Simulation summary

Compound, Space group, Theory, Total magnetic moment [μB per formula unit]
TaNi3S4, P-43m, r²SCAN, 3.00